| compound | space group | case | functional | remark | result |
|---|---|---|---|---|---|
| Ca3PtSn3Ge2 | P-62m | 119Sn Mössbauer spectrum | r²SCAN | - | isomeric shift of Sn referred to CaSnO3 or SnO2 2.14 mm/s; QS(Sn) 0.96 mm/s; main component V_zz of the EFG tensor at Sn -11.6 ×10²¹ V/m²; electric field gradient asymmetry η at the tin nucleus 0.08 |
| Cu2HgSiS4 (010) (Pmn2_1)/ThCu2P2 (10-11) (P-3m1) | - | - | r2SCAN+rVV10 with HSE06 band edges | - | hole barrier from the film into the substrate -1.07 eV; electron barrier from the substrate into the film 0.23 eV |
| Ta5AlP2 | I4/mcm | - | r²SCAN | - | R at λ = 450 nm 49 %; R at λ = 550 nm 55 %; R at λ = 633 nm 55 %; R at λ = 650 nm 54 % |
| BaSrAl4O8 | Imm2 | for T = 300 K | r²SCAN | - | cubic anharmonicity of the forces at classical thermal amplitudes as a percentage of the harmonic term 15; Γ_4ph as a percentage of Γ_total for heat-carrying phonons 10; percentage contribution of tunneling to thermal conductivity 11 |
| B6Si | R-3m | - | HSE06 | - | lowest zone-center optical phonon frequency (negative if imaginary) 233.8 cm⁻¹ |
| Cd2MnI5Cl | Cm | -1.5% [100] uniaxial strain | rVV10 | - | lowest zone-center optical phonon frequency (negative if imaginary) 31.46 cm⁻¹ |
| aluminum nitride (AlN) | - | O–vacancy defect pair (ON–VN) | r²SCAN | - | (2+/+) thermodynamic transition level above the valence band edge 2.86 eV; (+/0) thermodynamic transition level above the valence band edge 3.43 eV; (0/−) thermodynamic transition level above the valence band edge 4.01 eV; (−/2−) thermodynamic transition level above the valence band edge 4.68 eV |
| Pd15Bi4Sb | P4/mmm | - | r²SCAN | - | density of states at the Fermi level with spin-orbit coupling 0.85 per eV per atom |
| Na2SiMoN4 | I-4 | - | PBEsol | doubtful | directional harmonic mean hole mass ⟨1/m_h*⟩⁻¹ 1.589 mₑ |
| Nb2O5-SiO2-Ta2O5 glass (36.1 mol% SiO2 and 6.6 mol% Ta2O5, balance Nb2O5) | - | - | r2SCAN+rVV10 | a learned potential made the glass; the cells have voids | volumetric mass density 4.13 g/cc |
| MoTe2 (001) (P2_1/m) deposited on NiB (010) (Cmcm) | - | - | r2SCAN+rVV10 | - | ideal work of separation 0.74 J/m^2; shortest interatomic distance across the interface 2.52 Å; contact potential difference (CPD) -0.46 eV |
| Ca3LaZn8 | P3 | neutral vacancy on the Zn sublattice (VZn) (site 3 of 4), 36-atom supercell, referenced to the pure elements | r²SCAN | - | defect formation enthalpy ΔH_f 1.01 eV |